Computed values

We ran DFT-PBEsol on SrB₂PbSe₆ in No. 148 and found that its unit cell volume (hexagonal axes, Z = 3) is 825.1 Å³ and its volume per atom is 27.50 Å³. We ran r²SCAN+rVV10 on SrAg2SiS4 in I-42m and found that its unit cell volume is 344.6 Å³ and its number of atoms in the cell is 16.